Simulation summary

When NiS2O6 (space group R3) is calculated with r2SCAN+U+rVV10, the bulk over shear modulus is 1.52, the longitudinal sound speed is 4.04 km/s, the transverse sound speed is 2.39 km/s, the mean sound speed is 2.65 km/s, the Debye temperature is 339 K and the minimum lattice thermal conductivity is 0.91 W/(m K).
We ran r2SCAN+U on monoclinic HoMoO₆Sr₂ (space group P2₁/c) and found that its bulk over shear modulus is 2.07, its longitudinal sound speed is 6.21 km/s, its transverse sound speed is 3.37 km/s, its mean sound speed is 3.76 km/s, its Debye temperature is 466 K and its minimum lattice thermal conductivity is 1.3 W/(m K).
When WMo3 (space group C2/m) is calculated with r2SCAN (remark: metallic, and in good metals electrons carry most of the heat), the bulk over shear modulus is 2.10, the longitudinal sound speed is 6.11 km/s, the transverse sound speed is 3.30 km/s, the mean sound speed is 3.68 km/s, the Debye temperature is 438 K and the minimum lattice thermal conductivity is 1.1 W/(m K).
When orthorhombic Mg₁₄O₁₆VZn (space group Pmmm) is calculated with r2SCAN+U, the bulk over shear modulus is 1.32, the longitudinal sound speed is 9.30 km/s, the transverse sound speed is 5.70 km/s, the mean sound speed is 6.30 km/s, the Debye temperature is 889 K and the minimum lattice thermal conductivity is 2.6 W/(m K).